DFT results

Task: estimate the r2SCAN+rVV10 result for SrGeN2 in P21/c.
Answer: unit cell volume 240.5 Å³ and number of formula units Z 4

Task: estimate the r2SCAN+rVV10 result for RbTeCl6 in R-3m, rhombohedral.
Answer: unit cell volume (hexagonal axes) 688.1 Å³ and number of formula units Z 3

Task: estimate the HSE06 hybrid DFT result for ZrPt2TeSe5 in Cm, monoclinic (remark: doubtful: it relaxed to a cell whose proportions differ from the given one's by over 8%).
Answer: unit cell volume 492.1 Å³ and number of atoms in the cell 18

Q: What does r2SCAN meta-GGA give for BaAuGe in P213?
A: The unit cell volume (12 atoms) is 334.3 Å³.

Task: estimate the SevenNet-0 (machine-learned potential) result for Zr3RhPd2Al3 in P-62m (remark: doubtful: it relaxed to a cell whose proportions differ from the given one's by over 8%).
Answer: unit cell volume (9 atoms) 158.8 Å³

Q: What does r2SCAN meta-GGA give for CdSnS2 in P-6m2?
A: The unit cell volume is 107.1 Å³ and the number of formula units Z is 1.

Task: estimate the r2SCAN meta-GGA result for Al3CrMo2Ge3 in Fdd2, orthorhombic.
Answer: unit cell volume (72 atoms) 1066 Å³

Q: What does r2SCAN meta-GGA give for Ni3Ru5 in P-6m2, hexagonal?
A: The unit cell volume (Z = 1) is 100.4 Å³.

Task: estimate the r2SCAN meta-GGA result for NbMg2N3 in C2/c, monoclinic.
Answer: unit cell volume (24 atoms) 294.2 Å³

Task: estimate the HSE06 hybrid DFT result for Ti2C in P-3m1.
Answer: unit cell volume (3 atoms) 39.28 Å³

Task: estimate the MACE-MPA-0 (machine-learned potential) result for Cr5Fe3 in Cmmm.
Answer: unit cell volume 186.0 Å³ and number of formula units Z 2

Task: estimate the r2SCAN meta-GGA result for PdBeF6 in P-1, triclinic.
Answer: unit cell volume (16 atoms) 189.8 Å³

Task: estimate the r2SCAN+rVV10 result for AlBi3S6 in Cmc21, orthorhombic.
Answer: unit cell volume (40 atoms) 973.6 Å³ and volume per atom 24.34 Å³

Q: What does AM05 give for In2Al2P3As in P3m1, trigonal?
A: The unit cell volume is 188.4 Å³ and the number of formula units Z is 1.

Q: What does r2SCAN meta-GGA give for SnPtTb in P-62m, hexagonal?
A: The unit cell volume is 195.2 Å³ and the number of formula units Z is 3.

Task: estimate the DFT (PBEsol) result for VNbSi in P4/nmm, tetragonal.
Answer: unit cell volume 86.48 Å³, number of atoms in the cell 6 and volume per atom 14.41 Å³

Task: estimate the r2SCAN+rVV10 result for WTeSe in P-6m2.
Answer: unit cell volume 138.2 Å³ and number of atoms in the cell 6

Task: estimate the DFT-LDA result for AlGa2InP4 in Pm, monoclinic.
Answer: unit cell volume (8 atoms) 168.1 Å³

Task: estimate the r2SCAN+rVV10 result for hafnium oxysulfide in R3m, rhombohedral.
Answer: unit cell volume (hexagonal axes) 140.8 Å³, number of formula units Z 3 and volume per atom 15.64 Å³

Task: estimate the HSE06 hybrid DFT result for PbBr3 in Fm-3m.
Answer: unit cell volume 1458 Å³ and number of atoms in the cell 32

Q: What does r2SCAN meta-GGA give for ZrHfPb2O6 in P4mm, tetragonal?
A: The unit cell volume is 143.9 Å³, the number of atoms in the cell is 10 and the volume per atom is 14.39 Å³.

Task: estimate the MACE-MPA-0 (machine-learned potential) result for cubic sodium selenoantimonate in I-43m, cubic.
Answer: unit cell volume 437.3 Å³ and number of atoms in the cell 16

Q: What does r2SCAN meta-GGA give for VPaPbO5 in C2/c, monoclinic?
A: The unit cell volume (32 atoms) is 518.1 Å³ and the volume per atom is 16.19 Å³.

Q: What does MACE-MPA-0+D3(BJ) (machine-learned potential) give for LuYO3 in R32, rhombohedral?
A: The unit cell volume (hexagonal axes, 30 atoms) is 419.5 Å³.